First-principles data

Formula & Symmetry & System & Theory & Remark & Result \\
\hline
O6Ta2V & #12 & temperature: 300 K & r2SCAN+U & - & lattice thermal conductivity (a) 5.4 W/(m K); lattice thermal conductivity (b) 6.5 W/(m K); lattice thermal conductivity (c) 4.2 W/(m K) \\
GeSSe & #25 & temperature: 300 K & r2SCAN+rVV10 & - & lattice thermal conductivity 17 W/(m K); isotopically pure lattice thermal conductivity 18 W/(m K); lattice thermal conductivity in 100 nm grains 12 W/(m K); lattice thermal diffusivity 11 mm²/s; isochoric heat capacity 1.56 MJ/(m³ K); heat capacity weighted anharmonic linewidth percent of frequency 0.87 \\
chalcopyrite CuGaSe2 & #122 & temperature: 300 K & DFT-r2SCAN & - & lattice thermal conductivity 8.3 W/(m K); isotopically pure lattice thermal conductivity 8.4 W/(m K); lattice thermal conductivity in 100 nm grains 3.1 W/(m K); lattice thermal diffusivity 4.6 mm²/s; isochoric heat capacity 1.80 MJ/(m³ K); heat capacity weighted anharmonic linewidth percent of frequency 1.7 \\
Ba3FeO9Ru2 & #194 & temperature: 300 K & r2SCAN+U & metallic, and in good metals electrons carry most of the heat; the lattice part leaves out scattering by electrons, so may be too high & lattice thermal conductivity 3.7 W/(m K); isotopically pure lattice thermal conductivity 3.7 W/(m K); lattice thermal conductivity in 100 nm grains 2.8 W/(m K); lattice thermal diffusivity 1.4 mm²/s; isochoric heat capacity 2.54 MJ/(m³ K); heat capacity weighted anharmonic linewidth percent of frequency 2.0 \\
Rb2AgSb & Cmcm & at 300 K & r2SCAN+rVV10 & - & lattice thermal conductivity 0.78 W/(m K); isotopically pure lattice thermal conductivity 0.78 W/(m K); lattice thermal conductivity in 100 nm grains 0.64 W/(m K); lattice thermal diffusivity 0.70 mm²/s; isochoric heat capacity 1.11 MJ/(m³ K); heat capacity weighted anharmonic linewidth percent of frequency 6.2 \\
BiFO2Sr & #11 & temperature: 300 K & DFT-r2SCAN & - & lattice thermal conductivity (a) 2.2 W/(m K); lattice thermal conductivity (b) 4.7 W/(m K); lattice thermal conductivity (c) 2.8 W/(m K) \\
Ca2InO6Ru & #14 & temperature: 600 K & DFT-r2SCAN & - & lattice thermal conductivity (a) 2.6 W/(m K); lattice thermal conductivity (b) 2.6 W/(m K); lattice thermal conductivity (c) 2.6 W/(m K) \\
Cl3Ti & #15 & temperature: 300 K & r2SCAN+U+rVV10 & - & lattice thermal conductivity (a) 3.9 W/(m K); lattice thermal conductivity (b) 3.8 W/(m K); lattice thermal conductivity (c) 0.78 W/(m K) \\